First-principles data

crystal & space group & method & remark & result \\
\hline
a-Hf$_{0.8}$Zr$_{0.2}$O$_{2}$/4H-SiC interface & - & dielectric-dependent PBE0 & a learned potential made the glass & calculated insulator gap 6.065 eV \\
TiGeTe4 & Cmc21 & r²SCAN+rVV10 and r²SCAN & - & electron Frohlich coupling 0.219; electron polaron binding 3.4 meV; electron polaron mass 0.49 m_e; hole Frohlich coupling 0.253; hole polaron binding 4.0 meV; hole polaron mass 0.53 m_e \\